Simulation summary

formula  symmetry  theory  result
Ti2MoRh  Fm-3m  r²SCAN  cell volume 240.6 Å³; number of atoms in the cell 16; volume per atom 15.04 Å³
rhombohedral Ag6Co  R-3m  PBEsol  cell volume V (hexagonal axes) 334.9 Å³; number of formula units Z 3